First-principles data

Formula	Space group	Functional	Result
monoclinic CsRbK2Pd2Te4	No. 5	MACE-MPA-0 (machine-learned potential)	cell volume V 726.3 Å³; number of formula units Z 2
cubic Cs2AgAlH6	No. 225	revPBE	cell volume V 642.6 Å³; number of formula units Z 4
rhombohedral NbMo2C2	No. 166	DFT-PBEsol	cell volume V (hexagonal axes, Z = 3) 176.5 Å³; volume per atom 11.77 Å³
RbCdSbBr3Cl3	P1	r2SCAN+SOC	cell volume V 317.9 Å³; number of formula units Z 1
cubic Ba2ScTiO6	No. 225	SevenNet-l3i5 (machine-learned potential)	cell volume V (40 atoms) 559.9 Å³
La2NiP	Pnma	DFT-HSE06	cell volume V (Z = 4) 376.6 Å³
Fe2MnSb	Fm-3m	DFT-r2SCAN	cell volume V 226.7 Å³; number of atoms in the cell 16
cubic Sr2InTaO6	No. 225	DFT-r2SCAN	cell volume V (40 atoms) 546.1 Å³
tetragonal NaAgC2	No. 123	optB86b-vdW	cell volume V 72.96 Å³; number of formula units Z 1
SrPdF6	Fm-3m	DFT-HSE06	cell volume V (32 atoms) 635.9 Å³
CuCd3Zn4O8	Cm	MACE-MPA-0 (machine-learned potential)	cell volume V (Z = 2) 443.5 Å³
trigonal RbCdYBr6	No. 149	DFT-PBEsol	cell volume V 334.0 Å³; number of atoms in the cell 9
cubic LaInF6	No. 225	PET-MAD-S 1.6 (machine-learned potential)	cell volume V 687.8 Å³; number of atoms in the cell 32
VFe2Ni	R-3m	DFT-PBE	cell volume V (hexagonal axes, 36 atoms) 412.6 Å³; volume per atom 11.46 Å³
NaAlTe2	I4/mcm	DFT-r2SCAN	cell volume V 469.8 Å³; number of atoms in the cell 16; volume per atom 29.36 Å³
monoclinic NiCrF5	No. 15	MACE-MPA-0 (machine-learned potential)	cell volume V (28 atoms) 361.2 Å³
Ba2RuSnO6	Fm-3m	DFT-PBE	cell volume V (Z = 4) 563.2 Å³; volume per atom 14.08 Å³
Rh5Al3	Cmmm	DFT-r2SCAN	cell volume V (Z = 2) 216.3 Å³
orthorhombic Y2Zr2Ir4AlGa	No. 21	DFT-r2SCAN	cell volume V 396.3 Å³; number of atoms in the cell 20
tetragonal Ca2AlO3Cl	No. 129	DFT-r2SCAN	cell volume V (Z = 2) 193.2 Å³
orthorhombic LaYCu4Si4	No. 65	HSE12s	cell volume V (20 atoms) 331.1 Å³
tetragonal Ba2Mo2NO5	No. 123	vdW-DF3-opt1	cell volume V 130.9 Å³; number of atoms in the cell 10
orthorhombic K2LiVS4	No. 70	DFT-PBE	cell volume V 1723 Å³; number of atoms in the cell 64
monoclinic AuMgPt4	No. 6	DFT-PBEsol	cell volume V (Z = 1) 92.62 Å³
Sc6TeO4	C2/m	MACE-MPA-0 (machine-learned potential)	cell volume V 320.9 Å³; number of formula units Z 2
hexagonal SrNi	No. 194	DFT-PBEsol	cell volume V (4 atoms) 96.06 Å³
rhombohedral Bi3SbTe6	No. 160	PBE+D3(BJ)	cell volume V (hexagonal axes, 30 atoms) 992.2 Å³
cubic NaSrAs	No. 216	DFT-r2SCAN	cell volume V (Z = 4) 373.1 Å³
orthorhombic MgCd2O3	No. 36	DFT-r2SCAN	cell volume V 349.0 Å³; number of atoms in the cell 24
Mg2Pd5Ag3Au2	Cm	SevenNet-l3i5 (machine-learned potential)	cell volume V 401.1 Å³; number of atoms in the cell 24
kesterite Ag2ZnSnTe4	-	DFT-r2SCAN	cell volume V (16 atoms) 515.1 Å³; volume per atom 32.19 Å³
Rb3Nb2AsSe11	Cc	MS2	cell volume V 2051 Å³; number of atoms in the cell 68